LaLuAl2O6 (R32) was studied in SevenNet-0 (machine-learned potential), where its cell volume (hexagonal axes) equals 319.4 Å³, its number of atoms in the cell equals 30 and its volume per atom equals 10.65 Å³.
hafnium zirconium tin selenide (HfZr2SnSe8) (Cm) was studied in r2SCAN+D3(BJ), where its cell volume V (Z = 2) equals 619.3 Å³.
Li2ZnSiTe4 (I-4) was studied in r2SCAN+rVV10, where its unit cell volume (16 atoms) equals 460.8 Å³ and its volume per atom equals 28.80 Å³.
Within r2SCAN+U, lithium manganese oxide (Li5Mn6O12) (P1) is found to have a unit cell volume of 219.9 Å³ and a number of formula units Z of 1.
body-centered tetragonal elemental gallium was studied in HSE06 hybrid DFT, where its unit cell volume equals 36.95 Å³ and its number of atoms in the cell equals 2.
calcium chromium molybdenum oxide (Ca2CrMoO8) (I-4m2) was studied in rMS-RPBEl, where its cell volume V equals 366.7 Å³ and its number of atoms in the cell equals 24.
Ag2CdSnSe2S2 (C2) was studied in HSEsol, where its cell volume V equals 405.6 Å³, its number of atoms in the cell equals 16 and its volume per atom equals 25.35 Å³.
Within r2SCAN meta-GGA, potassium yttrium copper sulfide (KY2CuS4) (Cmcm) is found to have a volume of the unit cell (Z = 4) of 728.0 Å³ and a volume per atom of 22.75 Å³.
intermetallic LaIn3 (Pm-3m) was studied in DFT (PBEsol), where its unit cell volume (Z = 1) equals 104.1 Å³ and its volume per atom equals 26.03 Å³.
Within DFT (PBEsol), intermetallic Fe2Co2Ni (R3m) is found to have a volume of the conventional unit cell (hexagonal axes) of 160.8 Å³ and a number of formula units Z of 3.
titanium yttrium tantalum oxide (TiYTa2O8) (C2) was studied in DFT (PBE), where its cell volume equals 280.1 Å³ and its number of atoms in the cell equals 24.
CsCl-type InLa (Pm-3m) was studied in r2SCAN meta-GGA, where its unit cell volume (Z = 1) equals 62.03 Å³.